Computed values

[r2SCAN] Cu2SiSe2S [Cmc21]: one-dimensional rms displacement of Cu atoms at 298 K = 0.124 Å, one-dimensional rms displacement of Si atoms at 298 K = 0.087 Å, one-dimensional rms displacement of Se atoms at 298 K = 0.094 Å, one-dimensional rms displacement of S atoms at 298 K = 0.090 Å
[r2SCAN] Sc2NiPd [Fm-3m]: intensity reflection coefficient at 450 nm = 31 %, intensity reflection coefficient at 550 nm = 40 %, intensity reflection coefficient at 633 nm = 48 %, intensity reflection coefficient at 650 nm = 50 %
[r2SCAN] Sc3RhPt2 [Cmmm]: interband contribution to ε2 at 3 eV = 4.8, interband contribution to ε2 at 5 eV = 15
[r2SCAN] WMo3 [Cmcm]: bare intraband plasma frequency ħω_p = 7.73 eV, lowest principal unscreened plasma frequency = 7.63 eV, lowest plasmon energy = 10.95 eV, total solar absorptance of an opaque surface = 35 %, VLT (10 nm film) = 15 %, width of the hyperbolic region = 0.00 eV
[r2SCAN] Cu2TaAl [Fm-3m]: net spin moment = 0.00 Bohr magnetons per atom
[r2SCAN] Mn5Ru [Cmmm]: Mn–Mn nearest-neighbor distance = 2.65 Å, shortest Mn–Ru bond length = 2.65 Å
[PBEsol] lithium tetraselenophosphate (Li3PSe4) [I-42m]: frequency of the lowest Γ-point optical mode (negative values denote imaginary frequencies) = 43.41 1/cm, average electronic part of the relative permittivity = 5.404, polarization-averaged long-wavelength refractive index = 2.325, linear birefringence (e-ray index minus o-ray index) = 0.099
[r2SCAN] ScMn6GaGe5 [P-6m2] (remark: metallic, and in good metals electrons carry most of the heat): ratio of bulk modulus to shear modulus = 1.42, vl = 5.93 km/s, shear wave velocity = 3.58 km/s, average sound speed v_avg = 3.95 km/s, θD = 485 K, κL,min = 1.2 W/m-K
[PET-OMat-S (machine-learned potential)] Ba3MgFe2O9 [P-3m1]: modulus of rigidity (Hill average) = 57.39 GPa, E_VRH = 144.3 GPa, c11 = 180.7 GPa, c12 = 60.68 GPa, c13 = 55.03 GPa, c33 = 189.1 GPa
[r2SCAN+rVV10] Cu2ZnGeTe3Se [Cm]: spectral width of the hyperbolic region = 0.00 eV, CIELAB chroma C*ab = 5, L* value = 62, a* = -3, b* component in CIE L*a*b* color space = -3, flat-surface solar absorptance = 67 %
[SCAN] HfZrTiMnAl3 [P3m1] (remark: doubtful): density of states within about 0.4 eV of the Fermi energy = 0.547 states/eV per atom, spin polarization near EF = 27.01 %, maximum local spin moment = 3.331 μB
[r2SCAN with HSE06 band edges] tin(IV) selenite (Sn(SeO3)2) [P21/c], Al replacing Sn (remark: further charges may be stable): PL band width W(300 K) for electron capture by the 0 state = 0.67 eV
[r2SCAN] VTe4O12 [P1]: G = 41.4 GPa, E = 101 GPa, Poisson ratio = 0.21, ρ_calc = 5.43 g/cm³, hydrostatic bulk modulus = 56.8 GPa, universal anisotropy factor AU = 1.3
[r2SCAN+rVV10] orthorhombic ThSe2(100) on tetragonal InGaSb2(001) [zincblende (100)]: work of separation W_sep = 0.50 J/m^2, minimum distance across the interface d_min = 2.77 Å, interface dipole potential = 0.70 eV
[HSE06 with spin–orbit coupling] YGaI [P-3m1], holes: thermoelectric power at 900 K and a carrier density of 1e+18 cm⁻³ = -86 μV/K, thermoelectric power at 900 K and a carrier density of 1e+19 cm⁻³ = -85 μV/K, thermoelectric power at 900 K and a carrier density of 1e+20 cm⁻³ = -80 μV/K, thermoelectric power at 900 K and a carrier density of 1e+21 cm⁻³ = 22 μV/K
[r2SCAN] tetragonal Fe2B [I4/mcm], neutral B vacancy, B-rich: formation energy before relaxation = 1.78 eV, change in total magnetic moment = 1.4 μB